* ZnTi(BO$_{3}$)$_{2}$ (space group P2$_{1}$/c), F$_\text{O}$ center, site 4e at 0.06 0.67 0.9, in the growth that favours it most: r2SCAN with HSE06 band edges (remark: further charges may be stable) formation energy with Fermi level at valence band top (charge +1) -2.84 eV, formation energy with Fermi level at valence band top (charge 0) 0.52 eV